Computed values

CoRu₃Si₄Y₂ in P4̄m2, tetragonal by HSE03 -> density of states within about 0.4 eV of the Fermi energy 0.364 states/eV per atom
Mn4BC in P4/mbm by DFT-HSE06 -> density of states within about 0.4 eV of the Fermi energy 0.628 states/eV per atom
CoCuTi in P4/nmm, tetragonal, Pd replacing Cu, site fraction 1/8 by DFT-r2SCAN -> density of states within about 0.4 eV of the Fermi energy 0.494 states/eV per atom, DOS spin polarization near EF -20.26 %, net magnetic moment of the simulation cell (spin only) 7.163 μ_B, maximum spin magnetic moment on a single atom 1.540 μ_B
Mn2Ni2Al7 in C2/m by DFT-PBEsol -> density of states within about 0.4 eV of the Fermi energy 0.461 states/eV per atom
C15 Co₂Ta in Fd3̄m, cubic by mBEEF -> density of states within about 0.4 eV of the Fermi energy 0.931 states/eV per atom, DOS spin polarization near EF 19.07 %, maximum spin magnetic moment on a single atom 1.340 μ_B
AgGaPt₂ in P4/mmm, tetragonal, neutral Ag-on-Ga antisite defect, simulation box of 32 atoms by SG4 -> density of states within about 0.4 eV of the Fermi energy 0.276 states/eV per atom
AlMg₂ in Pnma, orthorhombic by DFT-r2SCAN -> density of states within about 0.4 eV of the Fermi energy 0.360 states/eV per atom, total-energy difference E − E_C2/c 11.25 meV per atom
Ge₄Ir₃La₂Zn in C222, orthorhombic, neutral La vacancy defect, simulation box of 30 atoms by r²SCAN+SOC -> density of states within about 0.4 eV of the Fermi energy 0.501 states/eV per atom